| compound | space group | theory | resistivity times mean free path along worst axis [×10⁻¹⁶ Ω m²] |
|---|---|---|---|
| VW₂Mo | P4/mmm, no. 123 | r2SCAN meta-GGA | 10.6 |